r²SCAN+D4 gives SF4 (Fdd2, No. 43) a total magnetic moment of 0.00 μB/formula unit.

r²SCAN+rVV10 gives PtSiSb2 (Pca2_1, No. 29) a total magnetic moment of 0.00 μB/formula unit.

DFT-r2SCAN predicts that LiAu7 (I4/mmm, No. 139) has a total magnetic moment of 0.00 μB/formula unit.

DFT-r2SCAN predicts that Fe2Co5Ni (I4/mmm, No. 139) has a total magnetic moment of 15.29 μB/formula unit.